{"formula": "GaSiAsS", "sg": "P3m1", "case": "at 300 K", "xc": "r²SCAN+rVV10", "50% quantile of the κL-weighted phonon frequency distribution [cm⁻¹]": 72, "90% quantile of the κL-weighted phonon frequency distribution [cm⁻¹]": 131}
{"formula": "orthorhombic MgGeN2", "case": "at 300 kelvin", "xc": "r²SCAN", "50% quantile of the κL-weighted phonon frequency distribution [cm⁻¹]": 90, "90% quantile of the κL-weighted phonon frequency distribution [cm⁻¹]": 213}
{"formula": "CsBa2Br5", "sg": "P2_1/c, no. 14", "case": "at 300 kelvin", "xc": "r²SCAN+rVV10", "50% quantile of the κL-weighted phonon frequency distribution [cm⁻¹]": 20, "90% quantile of the κL-weighted phonon frequency distribution [cm⁻¹]": 69}
{"formula": "Rb2LiLa(BO3)2", "sg": "P2_1/c, no. 14", "case": "at 300 kelvin", "xc": "r²SCAN", "50% quantile of the κL-weighted phonon frequency distribution [cm⁻¹]": 34, "90% quantile of the κL-weighted phonon frequency distribution [cm⁻¹]": 258}